Simulation summary

MgCd2ZnO4 (No. 156) / PET-MAD-S 1.6 (machine-learned potential) / elastic tensor component C44: 19.09 GPa / polycrystalline Poisson's ratio ν (Hill average): 0.397 / longitudinal wave speed cL in a polycrystal: 5.141 km s⁻¹ / vt (polycrystal): 2.127 km s⁻¹ / θD from elastic constants: 297.7 K
Ba2SrTe3 (No. 71) / r2SCAN+rVV10 / shear modulus: 19.8 GPa / modulus of elasticity: 49.7 GPa / Poisson's coefficient ν: 0.25 / volumetric mass density: 5.01 g/cm³ / bulk modulus −V(∂P/∂V): 33.6 GPa / universal anisotropy index (5G_V/GR + KV/KR − 6): 1.4